First-principles data

r2SCAN+rVV10 run on HgI4 (space group C2/c), no spin finished: average volume per atom = 41.9 Å³/atom